Calculated properties

| Formula | Space group | Functional | Volume of the conventional unit cell [Å³] | Number of atoms in the cell |
|---|---|---|---|---|
| BaCaPb | Pnma | SevenNet-l3i5+D3(BJ) (machine-learned potential) | 455.9 | 12 |